First-principles data

Rb2LiIrI5Br [Cm] was studied in r2SCAN, where its Br–neighbour distance averaged over the 2 closest atoms equals 2.564 Å and its I–neighbour distance averaged over the 2 closest atoms equals 2.839 Å.